{"formula": "Zr2Hf2C3", "sg": "C2/m, monoclinic", "xc": "r2SCAN", "surface energy of the lowest termination of the easiest face at the C-rich limit [J/m²]": 2.16}